Calculated properties

Formula, Space group, Functional, Remark, Result
W5Ru3, P-4m2, DFT-PBEsol, -, conventional cell volume 119.8 Å³; number of formula units Z 1; volume per atom 14.98 Å³
KLaIrH5, P4/nmm, DFT-r2SCAN, -, volume of the conventional unit cell (Z = 2) 234.7 Å³
Cs2AuInBr6, P4/mmm, PET-OMAD-S (machine-learned potential), -, unit cell volume (10 atoms) 326.3 Å³; volume per atom 32.63 Å³
ScCo2, Fd-3m, DFT-PBE, -, unit cell volume 327.1 Å³; number of atoms in the cell 24
tetragonal Fe4ZrSi2, P42/mnm, DFT-r2SCAN, doubtful, cell volume (Z = 2) 186.9 Å³; volume per atom 13.35 Å³
rhombohedral HgSr2B2O6, R-3m, DFT-PBE, -, "volume of the conventional unit cell (hexagonal axes, 33 atoms) 447.3 Å³; volume per atom 13.55 Å³"
orthorhombic AlGa2Sb2As, Imm2, DFT-r2SCAN, -, volume of the conventional unit cell (12 atoms) 322.1 Å³; volume per atom 26.84 Å³
LaLuO3, P21/m, MACE-MPA-0+D3(BJ) (machine-learned potential), -, unit-cell volume 142.7 Å³; number of atoms in the cell 10
triclinic CdAg2Br2I2, P1, GFN1-xTB (tight binding), -, unit cell volume 245.2 Å³; number of formula units Z 1
cubic InNi2O4, Fd-3m, DFT-r2SCAN, -, volume of the conventional unit cell 612.1 Å³; number of atoms in the cell 56
hexagonal Zn3Ni, P63cm, DFT-r2SCAN, -, conventional cell volume 321.1 Å³; number of formula units Z 6
HfAuIn, P63mc, DFT-r2SCAN, -, conventional cell volume 124.3 Å³; number of formula units Z 2; volume per atom 20.72 Å³